First-principles data

MoW5 in C2/m, monoclinic / PBEsol / density: 17.97 g/cm³ / average nearest-neighbor distance: 2.727 Å / cell length a: 9.967 Å / unit cell dimension b: 3.151 Å / lattice parameter c: 6.295 Å / lattice parameter β (conventional cell): 108.4 deg
SnSiO4 in Pnc2, orthorhombic / r²SCAN / density: 5.952 g/cm³ / average nearest-neighbor distance: 1.773 Å / cell length a: 4.810 Å / unit cell dimension b: 4.479 Å / lattice parameter c: 5.459 Å / mean Sn-site bond distance (CN = 6): 2.043 Å
4H-aluminum nitride / r²SCAN / density: 3.27 g/cm³ / signed distance to the hull of all other phases (positive above): 13 meV atom⁻¹ / cohesive energy per atom: 5.81 eV atom⁻¹; vs observed: AlN (hexagonal, P63mc): cohesive energy = 5.8 eV per atom (atomization energy from thermochemical data at 298 K); AlN (phase not stated): density = 3.263 g/cm³ (ceramic, pore-free, grain boundary phase eliminated, buoyancy in water)
Ti4TaOs in P3m1 / r²SCAN / density: 9.60 g/cm³ / signed distance to the hull of all other phases (positive above): 72 meV atom⁻¹ / cohesive energy per atom: 6.03 eV atom⁻¹ / total DOS at the Fermi energy: 0.81 per eV per atom
amorphous W40Pb36Te24 oxide / r2SCAN+rVV10 (remark: a learned potential made the glass) / density: 7.089 g/cm³ / modulus of elasticity in tension: 37.6 GPa / average cation CN: 5.35 / mean bond length: 2.179 Å / formation energy E_f: -1.82 eV atom⁻¹
Sc3CoRh2 in P4/mmm, tetragonal / r²SCAN / density: 6.82 g/cm³
Y2NiRu3 in R-3m / r²SCAN / density: 8.79 g/cm³ / signed distance to the hull of all other phases (positive above): -7 meV atom⁻¹ / cohesive energy per atom: 5.64 eV atom⁻¹ / total DOS at the Fermi energy: 0.49 per eV per atom
Ba2Au3ZnGa4 in P-4m2, tetragonal / r²SCAN / density: 8.88 g/cm³ / bulk modulus B: 65.5 GPa
CaPb3Te4 in R-3m, rhombohedral / r2SCAN+rVV10 / density: 7.20 g/cm³ / signed distance to the hull of all other phases (positive above): 15 meV atom⁻¹ / cohesive energy per atom: 3.53 eV atom⁻¹
Sn2Ge5S7 in R-3m, rhombohedral / r²SCAN / density: 4.678 g/cm³ / average nearest-neighbor distance: 2.736 Å / cell length a: 3.887 Å / lattice parameter c: 67.16 Å / mean S-site bond distance (CN = 6): 2.757 Å
Ti4GeN2 in Cmcm / PBEsol / density: 5.75 g/cm³ / signed distance to the hull of all other phases (positive above): 47 meV atom⁻¹ / total DOS at the Fermi energy: 0.46 per eV per atom
Cr2Ge in P-62m, hexagonal / r²SCAN / density: 6.41 g/cm³ / cohesive energy per atom: 3.60 eV atom⁻¹ / total DOS at the Fermi energy: 0.477 per eV per atom